Simulation summary

tetragonal FePtP [P4/nmm] by DFT-r2SCAN → mean Bader basin volume (Fe) 9.4 Å³, mean Bader basin volume (Pt) 17.3 Å³, mean Bader basin volume (P) 12.6 Å³
MgZn3Se4 [P-43m] by r2SCAN+rVV10 → net moment 0.00 μB/atom
TiSn3O6 [R3] by DFT-HSE06 → assured density-of-states mass of the holes in HSE06 0.50 mₑ
monoclinic InGa2As3 [Cc], antisite As on the Ga sublattice, site 4a at 0.0 0.42 -0.0, in the growth that favours it most by r2SCAN+rVV10 with HSE06 band edges → formation energy with Fermi level at valence band top (charge +2) 0.56 eV, formation energy with Fermi level at valence band top (charge +1) 0.98 eV, formation energy with Fermi level at valence band top (charge 0) 1.78 eV, formation energy with Fermi level at valence band top (charge -1) 3.27 eV